DFT results

Crystal  Space group  Functional  net magnetic moment μ [μ_B/atom]
tetragonal Ti2MnIr2AgGa2  P-4m2  DFT (r2SCAN)  0.00